Computed values

Calculations on Cu(111) on Al-ended Ti2AlN(0001) (211 MAX structure) with r²SCAN+rVV10 yield a W_sep of 3.39 J m-2, a Wad (capped at 2γ_metal) of 3.39 J m-2, a Young's contact angle of 34 degrees and an equilibrium interfacial distance d0 of 2.11 Å.